Computed values

compound  symmetry  expt.  method  result
Ca3Ga2Si3O12  Ia-3d  -  r2SCAN meta-GGA  shear modulus G 93.6 GPa; Young's modulus 236 GPa; Poisson's ratio (μ) 0.26; crystal density 4.14 g cm⁻³; K 164 GPa; universal elastic anisotropy (AU) 0.02
sarcopside-type trinickel bis(orthophosphate)  P21/c  -  r2SCAN+U  shear modulus G 63.3 GPa; Young's modulus 160 GPa; Poisson's ratio (μ) 0.26; crystal density 4.38 g cm⁻³; K 109 GPa; universal elastic anisotropy (AU) 0.40
tetragonal GdAu2  I4/mmm  -  r2SCAN meta-GGA  shear modulus G 33.5 GPa; Young's modulus 90.6 GPa; Poisson's ratio (μ) 0.35; crystal density 14.2 g cm⁻³; K 99.9 GPa; universal elastic anisotropy (AU) 1.0
hexagonal V2SiO7  P63/m  -  r2SCAN meta-GGA  shear modulus G 38.1 GPa; Young's modulus 87.3 GPa; Poisson's ratio (μ) 0.15; crystal density 2.74 g cm⁻³; K 34.7 GPa; universal elastic anisotropy (AU) 1.7
monoclinic Y3AuAl3  C2/m  -  r2SCAN meta-GGA  shear modulus G 43.4 GPa; Young's modulus 110 GPa; Poisson's ratio (μ) 0.26; crystal density 5.51 g cm⁻³; K 77.3 GPa; universal elastic anisotropy (AU) 0.19
tetragonal Hf5NbFe4  P4/mmm  -  r2SCAN meta-GGA  shear modulus G 71.0 GPa; Young's modulus 183 GPa; Poisson's ratio (μ) 0.29; crystal density 12.2 g cm⁻³; K 142 GPa; universal elastic anisotropy (AU) 0.14
tetragonal ScNiC  P42/mmc  -  r2SCAN meta-GGA  shear modulus G 76.9 GPa; Young's modulus 199 GPa; Poisson's ratio (μ) 0.29; crystal density 4.93 g cm⁻³; K 155 GPa; universal elastic anisotropy (AU) 1.4
Y2MnRu2  Immm  -  r2SCAN meta-GGA  shear modulus G 35.6 GPa; Young's modulus 96.0 GPa; Poisson's ratio (μ) 0.35; crystal density 7.19 g cm⁻³; K 104 GPa; universal elastic anisotropy (AU) 0.20
rhombohedral Sn3W(PO4)6  R3  -  r2SCAN meta-GGA  shear modulus G 40.6 GPa; Young's modulus 98.8 GPa; Poisson's ratio (μ) 0.22; crystal density 3.93 g cm⁻³; K 57.7 GPa; universal elastic anisotropy (AU) 0.70
fcc Fe23B6  -  density = 7.38 g/cm³ (theoretical density)  r2SCAN meta-GGA  shear modulus G 90.9 GPa; Young's modulus 235 GPa; Poisson's ratio (μ) 0.29; crystal density 7.39 g cm⁻³; K 191 GPa; universal elastic anisotropy (AU) 0.07
orthorhombic La5Bi4Te  Immm  -  r2SCAN+rVV10  shear modulus G 31.0 GPa; Young's modulus 78.2 GPa; Poisson's ratio (μ) 0.26; crystal density 7.69 g cm⁻³; K 54.8 GPa; universal elastic anisotropy (AU) 1.9
cubic Ba3Ta4O12  Im-3m  -  r2SCAN meta-GGA  shear modulus G 121 GPa; Young's modulus 302 GPa
monoclinic RbCdI3·H2O  Cc  density = 3.9 g/cm³ (single crystal, measured density)  r2SCAN+rVV10  shear modulus G 4.7 GPa; Young's modulus 12.6 GPa; Poisson's ratio (μ) 0.34; crystal density 4.21 g cm⁻³; K 12.7 GPa; universal elastic anisotropy (AU) 0.76
tetragonal La3YSn12  P4/mmm  -  r2SCAN meta-GGA  shear modulus G 25.1 GPa; Young's modulus 66.2 GPa; Poisson's ratio (μ) 0.32; crystal density 7.37 g cm⁻³; K 60.2 GPa; universal elastic anisotropy (AU) 0.77
tetragonal CaAu4Cd2  I4/mmm  -  r2SCAN meta-GGA  shear modulus G 24 GPa; Young's modulus 68 GPa
monoclinic Y2NiFeO6  P21/c  -  r2SCAN+U  shear modulus G 74.9 GPa; Young's modulus 198 GPa; Poisson's ratio (μ) 0.32; crystal density 5.87 g cm⁻³; K 184 GPa; universal elastic anisotropy (AU) 0.15
orthorhombic Ti2NiRh5  Pbam  -  r2SCAN meta-GGA  shear modulus G 129 GPa; Young's modulus 330 GPa; Poisson's ratio (μ) 0.28; crystal density 10.2 g cm⁻³; K 246 GPa; universal elastic anisotropy (AU) 0.52
orthorhombic Ti3Ni3Pt2  Pmmm  -  r2SCAN meta-GGA  shear modulus G 83.7 GPa; Young's modulus 221 GPa; Poisson's ratio (μ) 0.32; crystal density 10.9 g cm⁻³; K 202 GPa; universal elastic anisotropy (AU) 0.39
cubic TaFe4Sn  F-43m  -  r2SCAN meta-GGA  shear modulus G 87.1 GPa; Young's modulus 224 GPa; Poisson's ratio (μ) 0.28; crystal density 10.4 g cm⁻³; K 172 GPa; universal elastic anisotropy (AU) 0.18
tetragonal Ba2ZrWO6  I4/mmm  -  r2SCAN+U  shear modulus G 61.3 GPa; Young's modulus 165 GPa; Poisson's ratio (μ) 0.34; crystal density 7.51 g cm⁻³; K 173 GPa; universal elastic anisotropy (AU) 3.6
orthorhombic Fe2SnP  Pmmn  -  r2SCAN meta-GGA  shear modulus G 68.0 GPa; Young's modulus 164 GPa; Poisson's ratio (μ) 0.20; crystal density 7.27 g cm⁻³; K 89.6 GPa; universal elastic anisotropy (AU) 0.78
Li3Ga(BO3)2  P-1  -  r2SCAN meta-GGA  shear modulus G 40.6 GPa; Young's modulus 103 GPa; Poisson's ratio (μ) 0.27; crystal density 2.97 g cm⁻³; K 57.3 GPa; universal elastic anisotropy (AU) 2.3
cubic Tm6Cu16Al7  Fm-3m  -  r2SCAN meta-GGA  shear modulus G 63.6 GPa; Young's modulus 159 GPa; Poisson's ratio (μ) 0.25; crystal density 8.24 g cm⁻³; K 108 GPa; universal elastic anisotropy (AU) 0.00
tetragonal Ba5Eu8Zn4O21  I4/m  -  r2SCAN meta-GGA  shear modulus G 53.4 GPa; Young's modulus 140 GPa; Poisson's ratio (μ) 0.31; crystal density 7.37 g cm⁻³; K 121 GPa; universal elastic anisotropy (AU) 0.52
monoclinic AlWO4  C2/m  -  r2SCAN meta-GGA  shear modulus G 154 GPa; Young's modulus 387 GPa
monoclinic SrTiSiO5  C2/c  -  r2SCAN meta-GGA  shear modulus G 60.6 GPa; Young's modulus 159 GPa
tetragonal Nb5Ga3  I4/mcm  -  r2SCAN meta-GGA  shear modulus G 98.6 GPa; Young's modulus 249 GPa; Poisson's ratio (μ) 0.26; crystal density 8.27 g cm⁻³; K 176 GPa; universal elastic anisotropy (AU) 0.09
orthorhombic CsKPdBr4  Pmmm  -  r2SCAN+rVV10  shear modulus G 7.3 GPa; Young's modulus 18.4 GPa; Poisson's ratio (μ) 0.27; crystal density 3.86 g cm⁻³; K 13.2 GPa; universal elastic anisotropy (AU) 0.52
monoclinic C22H28F2O9  C2  -  r2SCAN+rVV10  shear modulus G 5.6 GPa; Young's modulus 15.0 GPa; Poisson's ratio (μ) 0.33; crystal density 1.45 g cm⁻³; K 13.1 GPa; universal elastic anisotropy (AU) 1.1
orthorhombic BaHf4N6  Cmcm  -  r2SCAN+rVV10  shear modulus G 114 GPa; Young's modulus 286 GPa
monoclinic Pd8Al2Te  C2/m  -  r2SCAN meta-GGA  shear modulus G 33.9 GPa; Young's modulus 93.8 GPa; Poisson's ratio (μ) 0.38; crystal density 9.93 g cm⁻³; K 123 GPa; universal elastic anisotropy (AU) 1.9
monoclinic Cu2NiCl6  C2/m  -  r2SCAN+U  shear modulus G 10 GPa; Young's modulus 25 GPa